Simulation summary

orthorhombic HILi2O [Pnma]
functional: r²SCAN
unit cell volume (Z = 4): 382.6 Å³

tetragonal Ta5Ti2W [P-4m2]
functional: MACE-MPA-0 (machine-learned potential)
conventional cell volume: 143.6 Å³
number of formula units Z: 1

tetragonal Bi2OSr4 [I4/mmm]
functional: GGA-PBEsol
cell volume (Z = 2): 430.8 Å³

triclinic AgAl11Ca3Te20Zn [P1]
functional: r²SCAN
unit cell volume (36 atoms): 1154 Å³

CuCl [Fm-3m]
functional: r2SCAN+rVV10
unit cell volume (8 atoms): 128.6 Å³

MgCO3 [Pnma]
functional: r2SCAN+rVV10
unit cell volume (Z = 8): 378.0 Å³
volume per atom: 9.450 Å³

trigonal As3GaIn2 [P3m1]
functional: GGA-PBEsol
unit cell volume (6 atoms): 158.3 Å³

K6OS2 [P21/c]
functional: r2SCAN+rVV10
cell volume V (Z = 2): 529.6 Å³

rhombohedral tantalum monocarbide [R-3m]
functional: r²SCAN
unit cell volume (hexagonal axes, 18 atoms): 206.3 Å³

trigonal CrO6TeY [P-31c]
functional: r2SCAN+U
unit cell volume (18 atoms): 220.9 Å³

trigonal antimony(III) oxide [P31c]
functional: Hartree-Fock
unit-cell volume: 434.9 Å³
number of atoms in the cell: 20

tetragonal O6SnSr2Ti [P4/mbm]
functional: GGA-PBE
unit cell volume (20 atoms): 259.3 Å³

rhombohedral CN3Ti3V [R3m]
functional: PET-MAD-S 1.6 (machine-learned potential)
volume of the conventional unit cell (hexagonal axes): 226.7 Å³
number of atoms in the cell: 24

Fr2ZrAs2 [Ibam]
functional: r2SCAN+rVV10
cell volume V: 818.0 Å³
number of atoms in the cell: 20
volume per atom: 40.90 Å³

rhombohedral AlAs2B [R3m]
functional: DFT-LDA
unit cell volume (hexagonal axes, 12 atoms): 212.1 Å³

monoclinic As2B2C2La3 [C2/m]
functional: GGA-PBEsol
volume of the conventional unit cell (18 atoms): 361.6 Å³

triclinic BF6IS2 [P1]
functional: r2SCAN+D3
unit cell volume (Z = 1): 189.6 Å³

Cs2PdTe2 [C2/m]
functional: TPSS
cell volume V: 394.8 Å³
number of formula units Z: 2
volume per atom: 39.48 Å³

tetragonal Fe3GaPt4 [P4/mmm]
functional: r²SCAN
volume of the unit cell (Z = 1): 112.9 Å³

cubic lithium metal [Fm-3m]
functional: GGA-PBE
cell volume V: 81.17 Å³
number of atoms in the cell: 4

orthorhombic AsGeNaO5 [Pna21]
functional: r²SCAN
unit cell volume (64 atoms): 809.0 Å³

monoclinic B3O6V [P21/m]
functional: r2SCAN+U
conventional cell volume: 228.4 Å³
number of atoms in the cell: 20
volume per atom: 11.42 Å³

triclinic Ag2Cl8RbTi [P-1]
functional: r2SCAN+rVV10
conventional cell volume (Z = 1): 302.8 Å³
volume per atom: 25.23 Å³

monoclinic indium(III) oxide [C2/m]
functional: r²SCAN
unit cell volume (20 atoms): 264.0 Å³

tetragonal ordered GaAs0.5P0.25Sb0.25 [I-4]
functional: MS1
unit-cell volume (16 atoms): 379.5 Å³

cubic Nb3Se [Pm-3n]
functional: HSE03
unit cell volume (Z = 2): 133.3 Å³

Y2RuRhGa2 [Pmn21]
functional: GGA-PBE
unit cell volume: 231.5 Å³
number of atoms in the cell: 12
volume per atom: 19.29 Å³

monoclinic C6H5N5 [Cc]
functional: r2SCAN+rVV10
unit-cell volume: 598.4 Å³
number of formula units Z: 4

monoclinic nickel monosilicide [C2]
functional: GGA-PBEsol
conventional cell volume (16 atoms): 179.0 Å³

Al2W3O12 [Pbcn]
functional: RPBE
volume of the conventional unit cell (68 atoms): 1122 Å³
volume per atom: 16.50 Å³

triclinic Co2Li3O11P3 [P1]
functional: r2SCAN+U
unit cell volume (19 atoms): 224.2 Å³
volume per atom: 11.80 Å³

rhombohedral BHTi [R-3m]
functional: GGA-PBE
cell volume V (hexagonal axes, 18 atoms): 141.7 Å³
volume per atom: 7.870 Å³